First-principles data

We ran r2SCAN on tetragonal yttrium oxytelluride (Y2O2Te) (space group I4/mmm) and found that its stiffness coefficient c11 is 198 GPa, its stiffness coefficient c12 is 45.1 GPa, its stiffness coefficient c13 is 40.9 GPa, its stiffness coefficient c33 is 135 GPa, its stiffness coefficient c44 is 21.7 GPa and its stiffness coefficient c66 is 65.9 GPa. We ran r²SCAN+rVV10 on monoclinic C7H4N2O2Se (space group P2_1) and found that its stiffness coefficient c11 is 15.9 GPa, its stiffness coefficient c12 is 13.6 GPa, its stiffness coefficient c13 is 10.6 GPa, its stiffness coefficient c22 is 30.2 GPa, its stiffness coefficient c23 is 8.5 GPa and its stiffness coefficient c33 is 32.3 GPa. When Sr2N (space group Fd-3m) is calculated with r²SCAN+rVV10, the stiffness coefficient c11 is 49.7 GPa, the stiffness coefficient c12 is 28.0 GPa and the stiffness coefficient c44 is 25.8 GPa. We ran r²SCAN+U on trigonal CrErTeO6 (space group P-31c) and found that its stiffness coefficient c11 is 317 GPa, its stiffness coefficient c12 is 136 GPa, its stiffness coefficient c13 is 113 GPa, its stiffness coefficient c33 is 208 GPa, its stiffness coefficient c44 is 96.8 GPa and its stiffness coefficient c15 is 22.6 GPa.